Calculations on InGaZnO₄ (IGZO) in R3m ((0001) plane strained biaxially by +1.6%) with PET-OMat-S+D3(BJ) (machine-learned potential) yield an energy relative to the unstrained cell of 4.559 meV/atom and a mean in-plane stress, positive in tension of 3.729 GPa.

With r2SCAN+U, we obtain for KVMoF6 in Ima2 a volume of 18 Å³ per atom.